Simulation summary

HSE06 run on AsSr (P-62m, no. 189), S_As, Wyck. 4h, x/a = 1/3, y/b = 2/3, z/c = 0.21 (remark: further charges may be stable) finished: acceptor ionization energy (-1/0) = 0.20 eV, transition level ε(-1/0) measured down from the CBM = 0.45 eV